Calculated properties

## Mg2PdAgAu4 in P4/mmm
r2SCAN meta-GGA results
energy above hull: 26 meV/atom
cohesive energy: 3.43 eV/atom
states at Fermi level: 0.30 per eV per atom
unenhanced Sommerfeld coefficient: 5.68 mJ/(mol K²)
density: 12.92 g/cm³
formation energy with spin-orbit coupling: -0.430 eV/atom

## Ba2Pd6GaAs in R-3m
r2SCAN meta-GGA results
energy above hull: 31 meV/atom
cohesive energy: 4.15 eV/atom
states at Fermi level: 0.14 per eV per atom
unenhanced Sommerfeld coefficient: 3.3 mJ/(mol K²)
density: 8.01 g/cm³

## Zr2TaNi in P4/mmm
r2SCAN meta-GGA results
energy above hull: 129 meV/atom
cohesive energy: 6.10 eV/atom
states at Fermi level: 0.74 per eV per atom
unenhanced Sommerfeld coefficient: 7.00 mJ/(mol K²)
density: 9.51 g/cm³
formation energy with spin-orbit coupling: -0.107 eV/atom

## Ba2PdAs2 in C2/m
r²SCAN+rVV10 results
energy above hull: 32 meV/atom
cohesive energy: 4.14 eV/atom
states at Fermi level: 0.47 per eV per atom
unenhanced Sommerfeld coefficient: 5.55 mJ/(mol K²)
density: 6.17 g/cm³